LDA gives calcite LuBO3 (R-3c) a cell volume V (hexagonal axes, 30 atoms) of 326.4 Å³ and a volume per atom of 10.88 Å³.
r²SCAN+U gives Tl$_{2}$NiMnCl$_{6}$ (P4/mmm, no. 123) a cell volume V of 240.7 Å³ and a number of formula units Z of 1.
r2SCAN predicts that infinite-layer LaNiO$_{2}$ has a unit cell volume (Z = 1) of 52.56 Å³.
CHGNet 0.3.0 (machine-learned potential) gives Ba$_{2}$BiTaO$_{6}$ (R$\bar{3}$, no. 148) a conventional cell volume (hexagonal axes) of 488.9 Å³ and a number of atoms in the cell of 30.
r2SCAN gives W2GeSi3 (Immm) a cell volume V of 332.1 Å³ and a number of formula units Z of 4.
r2SCAN gives magnesium chloride fluoride (Pmmn, no. 59) a unit-cell volume (Z = 2) of 108.4 Å³ and a volume per atom of 18.07 Å³.
r2SCAN predicts that Nb2Co3Sn (P63/mmc) has a volume of the conventional unit cell (Z = 2) of 169.1 Å³.
r²SCAN+rVV10 gives SnSe2 (I41/acd) a cell volume V (Z = 32) of 2894 Å³.
PBEsol predicts that Zr$_{8}$Sn$_{4}$CN$_{3}$ (P$\bar{3}$m1, no. 164) has a unit cell volume (16 atoms) of 272.8 Å³ and a volume per atom of 17.05 Å³.
HSE06 gives ScReNi$_{4}$ (F$\bar{4}$3m, no. 216) a volume of the unit cell of 307.8 Å³ and a number of atoms in the cell of 24.
MACE-MPA-0 (machine-learned potential) gives spinel Fe$_{2}$MnO$_{4}$ (Fd$\bar{3}$m, no. 227) (remark: not the ground state) a volume of the conventional unit cell (Z = 8) of 661.6 Å³.
r²SCAN+rVV10 predicts that CsYO$_{2}$ (R$\bar{3}$m, no. 166) has a conventional cell volume (hexagonal axes) of 219.0 Å³, a number of atoms in the cell of 12 and a volume per atom of 18.25 Å³.
PBEsol gives manganese (Im$\bar{3}$m, no. 229) a conventional cell volume (2 atoms) of 20.92 Å³ and a volume per atom of 10.46 Å³.
rVV10 gives C$_{6}$H$_{6}$BrN (P2$_{1}$/m, no. 11) a unit cell volume of 304.9 Å³ and a number of formula units Z of 2.
r2SCAN gives Ta$_{3}$Zn (Fm$\bar{3}$m, no. 225) a unit cell volume (Z = 4) of 273.4 Å³.
MACE-MPA-0 (machine-learned potential) gives Au$_{2}$InSn$_{3}$ (P$\bar{4}$m2, no. 115) a unit cell volume (Z = 1) of 155.1 Å³.